Simulation summary

According to r2SCAN, tetragonal Hf₂NiRuSb₂ [I4̄2d] has a largest squared electromechanical coupling factor for thickness-shear vibration of 0.5 %, a highest e31,f under substrate clamping of 0.32 C/m² and an energy-harvesting figure of merit FOM_max of 0.47 GPa.